Calculated properties

tetragonal Zr<sub>3</sub>Mn<sub>2</sub>In (P4/mmm); r2SCAN meta-GGA; AFM ordering temperature (T<sub>N</sub>): 853 K; T<sub>MF</sub>: 1060 K; paramagnetic Curie temperature θ<sub>p</sub>: 957 K; magnon bandwidth W: 273 meV; spin-wave velocity v<sub>sw</sub> (maximum): 21 km s⁻¹
tetragonal Tl<sub>3</sub>CoBr<sub>5</sub> (I4/mcm); r²SCAN+U+rVV10; AFM ordering temperature (T<sub>N</sub>): 4.5 K; T<sub>MF</sub>: 6.4 K; paramagnetic Curie temperature θ<sub>p</sub>: -6.4 K; magnon bandwidth W: 1.1 meV; spin-wave velocity v<sub>sw</sub> (maximum): 0.65 km s⁻¹
tetragonal Sc<sub>2</sub>FeAl (P4/mmm); r2SCAN meta-GGA; AFM ordering temperature (T<sub>N</sub>): 869 K; T<sub>MF</sub>: 1230 K; paramagnetic Curie temperature θ<sub>p</sub>: 1130 K
triclinic MnInF<sub>3</sub> (P-1); r²SCAN+U+rVV10; AFM ordering temperature (T<sub>N</sub>): 17 K; T<sub>MF</sub>: 33 K; paramagnetic Curie temperature θ<sub>p</sub>: -17 K; magnon bandwidth W: 4.2 meV; spin-wave velocity v<sub>sw</sub> (maximum): 1.6 km s⁻¹; lowest magnon velocity: 0.34 km s⁻¹
thortveitite-type Ni<sub>2</sub>As<sub>2</sub>O<sub>7</sub>; r²SCAN+U; AFM ordering temperature (T<sub>N</sub>): 29 K; T<sub>MF</sub>: 52 K; paramagnetic Curie temperature θ<sub>p</sub>: -52 K; magnon bandwidth W: 14 meV; spin-wave velocity v<sub>sw</sub> (maximum): 6.1 km s⁻¹; lowest magnon velocity: 2.9 km s⁻¹
monoclinic Li<sub>5</sub>CrO<sub>4</sub> (P2/m); r²SCAN+U; AFM ordering temperature (T<sub>N</sub>): 8.9 K; T<sub>MF</sub>: 21 K; paramagnetic Curie temperature θ<sub>p</sub>: -23 K; magnon bandwidth W: 3.1 meV; spin-wave velocity v<sub>sw</sub> (maximum): 1.3 km s⁻¹; lowest magnon velocity: 0.66 km s⁻¹
NaAg2AcF8 (I422); r2SCAN meta-GGA; AFM ordering temperature (T<sub>N</sub>): 7.2 K; T<sub>MF</sub>: 9.2 K; paramagnetic Curie temperature θ<sub>p</sub>: -5.5 K; magnon bandwidth W: 6.8 meV; spin-wave velocity v<sub>sw</sub> (maximum): 3.2 km s⁻¹; lowest magnon velocity: 1.7 km s⁻¹
triclinic Cu<sub>5</sub>O<sub>4</sub>(AsO<sub>4</sub>)<sub>2</sub> (P-1); r2SCAN meta-GGA; AFM ordering temperature (T<sub>N</sub>): 10 K; T<sub>MF</sub>: 15 K; paramagnetic Curie temperature θ<sub>p</sub>: -6.4 K; magnon bandwidth W: 9.8 meV; spin-wave velocity v<sub>sw</sub> (maximum): 5.6 km s⁻¹; lowest magnon velocity: 2.0 km s⁻¹
monoclinic Li<sub>3</sub>MnPtO<sub>6</sub> (C2); r2SCAN meta-GGA; AFM ordering temperature (T<sub>N</sub>): 96 K; T<sub>MF</sub>: 174 K; magnon bandwidth W: 186 meV; lowest magnon velocity: 3.2 km s⁻¹
VMnAl (P3m1); r2SCAN meta-GGA; AFM ordering temperature (T<sub>N</sub>): 1830 K; T<sub>MF</sub>: 2700 K; magnon bandwidth W: 865 meV
Mn2TeS6 (C2/m); r²SCAN+rVV10; AFM ordering temperature (T<sub>N</sub>): 152 K; T<sub>MF</sub>: 306 K; paramagnetic Curie temperature θ<sub>p</sub>: 115 K; magnon bandwidth W: 73 meV; spin-wave velocity v<sub>sw</sub> (maximum): 17 km s⁻¹
Li2BaTcCl8 (P-1); r²SCAN+rVV10; AFM ordering temperature (T<sub>N</sub>): 17 K; T<sub>MF</sub>: 26 K; paramagnetic Curie temperature θ<sub>p</sub>: -26 K; magnon bandwidth W: 4.5 meV; spin-wave velocity v<sub>sw</sub> (maximum): 3.1 km s⁻¹; lowest magnon velocity: 1.6 km s⁻¹
triclinic MgCrV(PO<sub>4</sub>)<sub>2</sub>(OH)<sub>2</sub> (P-1); r²SCAN+U; AFM ordering temperature (T<sub>N</sub>): 10 K; T<sub>MF</sub>: 21 K; paramagnetic Curie temperature θ<sub>p</sub>: 12 K; magnon bandwidth W: 8.5 meV; spin-wave velocity v<sub>sw</sub> (maximum): 0.68 km s⁻¹; lowest magnon velocity: 0.17 km s⁻¹
monoclinic KMn<sub>3</sub>AlO<sub>8</sub> (Cm); r²SCAN+U; AFM ordering temperature (T<sub>N</sub>): 61 K; T<sub>MF</sub>: 111 K; magnon bandwidth W: 36 meV; lowest magnon velocity: 1.2 km s⁻¹
orthorhombic Ca<sub>2</sub>LaCu<sub>2</sub>GaO<sub>7</sub> (Ima2); r2SCAN meta-GGA; AFM ordering temperature (T<sub>N</sub>): 209 K; T<sub>MF</sub>: 368 K; paramagnetic Curie temperature θ<sub>p</sub>: -305 K